Calculations on Al_Ti in pre-perovskite lead titanium oxide [I4/m, tetragonal] with r2SCAN meta-GGA yield a room-temperature linewidth of the acceptor emission band of 0.60 eV and a defect Huang-Rhys factor S of 26.5.